Calculated properties

compound; space group; functional; result
InAsO₄ (indium arsenate); Cmcm, #63; LDA; "unit-cell volume 302.1 Å³; number of atoms in the cell 24"
Li₄Sr₃SnGeN₆; Cm, #8; PBEsol; unit-cell volume (Z = 2) 406.0 Å³
MnRh₃Sb₄; Pm, #6; r²SCAN+rVV10; unit-cell volume (Z = 1) 158.1 Å³
Mg₂AlNbO₆; Fm3̄m, #225; SevenNet-0 (machine-learned potential); "unit-cell volume 446.6 Å³; number of atoms in the cell 40"